{"formula": "Zr₄CrN₅", "sg": "No. 166", "xc": "PET-OMat-S (machine-learned potential)", "cell volume (hexagonal axes) [Å³]": 342.1, "number of formula units Z": 3}
{"formula": "Sr₃ZrTi₂O₉", "sg": "No. 164", "xc": "DFT-PBEsol", "cell volume [Å³]": 188.3, "number of formula units Z": 1}
{"formula": "Ba₅Se₄Te", "sg": "No. 71", "xc": "DFT-r2SCAN", "cell volume (20 atoms) [Å³]": 762.8}
{"formula": "Zr₃Ti₂Co₃", "sg": "No. 63", "xc": "DFT-r2SCAN", "cell volume [Å³]": 530.2, "number of formula units Z": 4}
{"formula": "zinc-blende silicon carbide", "xc": "DFT (LDA)", "cell volume (8 atoms) [Å³]": 81.61, "volume per atom [Å³]": 10.20}
{"formula": "SnGeSe₄", "sg": "No. 12", "xc": "rev-vdW-DF2", "remark": "doubtful: two programs disagree under rev-vdW-DF2", "cell volume [Å³]": 299.2, "number of formula units Z": 2}
{"formula": "Hf₂ZnIn", "sg": "No. 123", "xc": "PET-MAD-S 1.6 (machine-learned potential)", "cell volume [Å³]": 77.74, "number of atoms in the cell": 4}
{"formula": "Ca₇Zn₂₄GeO₃₂", "sg": "No. 1", "xc": "B3LYP", "cell volume [Å³]": 860.8, "number of formula units Z": 1, "volume per atom [Å³]": 13.45}
{"formula": "FePt6Au", "sg": "P4/mmm", "xc": "DFT-r2SCAN", "cell volume [Å³]": 121.8, "number of formula units Z": 1, "volume per atom [Å³]": 15.23}
{"formula": "Ag₈Pb", "sg": "No. 139", "xc": "PET-MAD-S 1.6 (machine-learned potential)", "cell volume [Å³]": 334.4, "number of atoms in the cell": 18, "volume per atom [Å³]": 18.58}
{"formula": "Zr₂TiSe₃Te₃", "sg": "No. 156", "xc": "rev-vdW-DF2", "cell volume (9 atoms) [Å³]": 237.1}
{"formula": "NbV₅Hg₂", "sg": "No. 115", "xc": "DFT-r2SCAN", "cell volume (Z = 1) [Å³]": 129.3}
{"formula": "GaSBr", "sg": "No. 59", "xc": "revPBE+D3", "cell volume [Å³]": 139.2, "number of atoms in the cell": 6}
{"formula": "YAl₂N₃", "sg": "No. 156", "xc": "MACE-MPA-0+D3(BJ) (machine-learned potential)", "cell volume (6 atoms) [Å³]": 77.22}
{"formula": "simple cubic antimony", "xc": "DFT-PBE", "cell volume [Å³]": 30.25, "number of atoms in the cell": 1}
{"formula": "NaBiSeTe", "sg": "No. 160", "xc": "mBEEF", "cell volume (hexagonal axes, 12 atoms) [Å³]": 355.8, "volume per atom [Å³]": 29.65}
{"formula": "niobium tetrafluoride", "sg": "No. 139", "xc": "r2SCAN+rVV10", "cell volume (Z = 2) [Å³]": 130.9}
{"formula": "KZnAs", "sg": "No. 194", "xc": "r2SCAN+rVV10", "cell volume [Å³]": 154.1, "number of formula units Z": 2}
{"formula": "ZnSnS₃", "sg": "No. 148", "xc": "DFT-PBEsol", "cell volume (hexagonal axes) [Å³]": 637.2, "number of formula units Z": 6}
{"formula": "NaCl-type scandium monosulfide", "xc": "TPSS", "cell volume (8 atoms) [Å³]": 141.5}
{"formula": "tin", "sg": "No. 194", "xc": "TPSS", "cell volume [Å³]": 288.8, "number of atoms in the cell": 8}
{"formula": "calcium uranate", "sg": "No. 166", "xc": "DFT-HSE06", "cell volume (hexagonal axes, Z = 3) [Å³]": 226.4}
{"formula": "Ti₂CO", "sg": "No. 194", "xc": "DFT-r2SCAN", "cell volume (Z = 2) [Å³]": 80.40}
{"formula": "Pb₂PtI₆", "sg": "No. 12", "xc": "r2SCAN+rVV10", "cell volume (Z = 2) [Å³]": 747.2}
{"formula": "dimorphite (tetraarsenic trisulfide)", "xc": "r2SCAN+rVV10", "cell volume (28 atoms) [Å³]": 730.0}
{"formula": "YbAl₂As₂O₇", "sg": "No. 155", "xc": "DFT-r2SCAN", "cell volume (hexagonal axes, 36 atoms) [Å³]": 519.8}
{"formula": "NiAgCuAl", "sg": "No. 216", "xc": "DFT-PBE", "cell volume [Å³]": 218.8, "number of atoms in the cell": 16}
{"formula": "Ba₂PtAu₃Ge₄", "sg": "No. 115", "xc": "DFT-r2SCAN", "cell volume (Z = 1) [Å³]": 223.8}
{"formula": "YCu₂B₂C", "sg": "No. 139", "xc": "DFT-r2SCAN", "cell volume [Å³]": 137.0, "number of formula units Z": 2}
{"formula": "VTiCN", "sg": "No. 160", "xc": "DFT-r2SCAN", "cell volume (hexagonal axes, 12 atoms) [Å³]": 111.0}
{"formula": "calcium pyroantimonate", "sg": "No. 12", "xc": "DFT-r2SCAN", "cell volume [Å³]": 354.8, "number of formula units Z": 2}
{"formula": "antifluorite copper(I) selenide", "sg": "No. 225", "xc": "DFT-r2SCAN", "cell volume (12 atoms) [Å³]": 192.9}